DFT results

lithium hexahydridoplatinate(IV) in Fm-3m, +2% [110] uniaxial strain, lateral dimensions fixed; HSE06+BSE; refractive index at 589 nm with excitons: 2.247
CaZrGeO5 in C2/c, biaxially strained by -0.8% in the (001) plane; HSE06+BSE; refractive index at 589 nm with excitons: 2.007
Bi2Si3O9 in P63/m, pressure: 8 GPa; G0W0+BSE; refractive index at 589 nm with excitons: 1.927